{"formula": "As substituting for Ge or Si at the SiO2/Si0.5Ge0.5(001) interface", "case": "1.62×10¹⁴ per cm²", "xc": "DFT-HSE06", "remark": "energies inside the oxide are probably several eV too high; an idealized interface; this method failed its lab check", "E(Ge site, bulk Si0.5Ge0.5) − E(main interface site) [eV]": 0.03, "energy change on moving the impurity from the main interface site to the Ge site in the second atomic layer of Si0.5Ge0.5 [eV]": 0.00, "E(Si site, bulk SiO2) − E(main interface site) [eV]": 6.10}
{"formula": "Mg substituting for Al or Ga at the Al0.25Ga0.75As/GaAs(001) interface", "case": "1.56×10¹⁴ per cm²", "xc": "DFT-HSE06", "E(Ga site, bulk GaAs) − E(main interface site) [eV]": -0.01, "energy difference ΔE for Ga-site substitution in the first GaAs atomic layer, measured from the main interface site [eV]": 0.00, "energy change on moving the impurity from the main interface site to the Ga site in the second atomic layer of Al0.25Ga0.75As [eV]": 0.00, "E(Ga site, bulk Al0.25Ga0.75As) − E(main interface site) [eV]": 0.02}
{"formula": "WSi2(110)/Si(111) interface with interstitial H", "case": "1.95×10¹⁴ per cm²", "xc": "DFT-r2SCAN", "remark": "another sort of site lies lower; a nearly equal site gives another shift; the contact is strongly strained; a lone dopant may differ; an idealized interface; this method failed its lab check", "ΔE (main interface site → interstitial site in Si interior) [eV]": 1.19, "E(Si site, 2nd atomic layer of Si) − E(main interface site) [eV]": -0.91, "interfacial interstitial energy relative to the main interface site [eV]": 0.00, "energy of an interstitial in bulk WSi2 relative to the main interface site [eV]": 1.20}
{"formula": "S substituting for Si at the NiSi(212)/Si(001) interface", "case": "1.69×10¹⁴ per cm²", "xc": "DFT-HSE06", "remark": "the contact is strongly strained; a lone dopant may differ; an idealized interface; the same calculation in r2SCAN failed its lab check", "total energy with the impurity replacing Si in the interior of Si minus that with it at the main interface site [eV]": 1.20, "solute energy relative to the main interface site (Si site, third atomic layer on the Si side) [eV]": 0.32, "ΔE vs. main interface site (Si site, atomic layer 1 of Si) [eV]": 0.00, "E(Si site, bulk NiSi) − E(main interface site) [eV]": 1.26}
{"formula": "Bi substituting for Ge or Si at the NiSi0.5Ge0.5(010)/Si0.5Ge0.5(001) interface", "case": "1.62×10¹⁴ per cm²", "xc": "DFT-r2SCAN", "remark": "an idealized interface; this method failed its lab check", "energy difference ΔE for Si-site substitution in the first Si0.5Ge0.5 atomic layer, measured from the main interface site [eV]": 0.31, "energy difference ΔE for Ge-site substitution in the first Si0.5Ge0.5 atomic layer, measured from the main interface site [eV]": 0.00, "E(Ge site, bulk NiSi0.5Ge0.5) − E(main interface site) [eV]": 1.02}